First-principles data

crystal  symmetry  theory  result
cerium disulfide (CeS2)  Fm-3m  LAK  unit-cell volume (12 atoms) 292.0 Å³; volume per atom 24.33 Å³
As3Ga4N  P-43m  DFT-PBE  unit-cell volume 161.6 Å³; number of atoms in the cell 8; volume per atom 20.20 Å³
F4O2Rb2W  C2/m  DFT-PBEsol  unit-cell volume (18 atoms) 301.3 Å³
Fe5Pd  Cmmm  DFT (r2SCAN)  unit-cell volume (12 atoms) 149.9 Å³; volume per atom 12.49 Å³
BrIN2Ti2  Pmm2  rev-vdW-DF2  unit-cell volume 117.5 Å³; number of formula units Z 1; volume per atom 19.58 Å³
lead bromide (PbBr2)  Fm-3m  optB86b-vdW  unit-cell volume (12 atoms) 394.7 Å³
wurtzite indium antimonide  -  PW91  unit-cell volume 145.8 Å³; number of atoms in the cell 4; volume per atom 36.46 Å³
In3NAs2  Imm2  optB88-vdW  unit-cell volume 296.8 Å³; number of formula units Z 2
wurtzite copper(I) chloride  P63mc  DFT-PBE  unit-cell volume (Z = 2) 79.53 Å³
Cs2Pb2STe2  C2/m  vdW-DF3-opt2  unit-cell volume (Z = 2) 596.2 Å³; volume per atom 42.59 Å³
CuIn2SbSe2  I-4m2  MACE-MPA-0 (machine-learned potential)  unit-cell volume (Z = 2) 346.7 Å³
C2InZnZr4  P-6m2  PET-OMat-S (machine-learned potential)  unit-cell volume (8 atoms) 142.8 Å³
Br4Cu2KLi  I222  hybrid DFT (HSE06)  unit-cell volume 471.3 Å³; number of formula units Z 2
chalcopyrite CuGaSe2  I-42d  WC  unit-cell volume 347.7 Å³; number of formula units Z 4
GeGa2Te4  R-3m  r2SCAN+D3(BJ)  unit-cell volume (hexagonal axes, Z = 3) 571.9 Å³
hexagonal phosphorus pentoxide  -  PBE+D3  unit-cell volume (hexagonal axes, 84 atoms) 1221 Å³
monoclinic dimethylarsinic acid (C2H7AsO2)  -  r2SCAN+rVV10  unit-cell volume (Z = 8) 891.8 Å³
AlB2P3  P3m1  DFT (LDA)  unit-cell volume 83.67 Å³; number of formula units Z 1; volume per atom 13.94 Å³
O18Pb2SnSr3Ti6  Cm  DFT (r2SCAN)  unit-cell volume (60 atoms) 783.0 Å³
Ba3O9Ti2Zr  Pmm2  DFT-PBE  unit-cell volume 210.6 Å³; number of formula units Z 1
NbSiTa  I4/mmm  DFT (r2SCAN)  unit-cell volume (12 atoms) 200.1 Å³
RhRuSnZn  F-43m  rev-vdW-DF2  unit-cell volume (16 atoms) 240.3 Å³
Mo6Co7  R-3m  DFT (r2SCAN)  unit-cell volume (hexagonal axes) 500.4 Å³; number of formula units Z 3; volume per atom 12.83 Å³
Ca2Ni11PdV2  I4/mmm  DFT (r2SCAN)  unit-cell volume 403.0 Å³; number of atoms in the cell 32; volume per atom 12.60 Å³